Calculated properties

Ni3SeS2 (space group Imm2) / r2SCAN meta-GGA / rms group velocity of electrons at the Fermi energy: 3.51 10⁵ m/s / plasma frequency along the a axis: 5.04 eV / ω_p,b: 2.57 eV / plasma frequency ω_p along c: 3.68 eV
HfTa4AlGe2 (space group I4/mcm) / r2SCAN meta-GGA / rms group velocity of electrons at the Fermi energy: 3.65 10⁵ m/s / plasma frequency along the a axis: 3.03 eV / ω_p,b: 3.03 eV / plasma frequency ω_p along c: 2.79 eV
Mn3Al2Ge (space group P4/mmm) / r2SCAN meta-GGA / rms group velocity of electrons at the Fermi energy: 3.81 10⁵ m/s / plasma frequency along the a axis: 3.76 eV / ω_p,b: 3.76 eV / plasma frequency ω_p along c: 2.79 eV
orthorhombic PaRhGe (space group Pnma) / r2SCAN meta-GGA / rms group velocity of electrons at the Fermi energy: 1.83 10⁵ m/s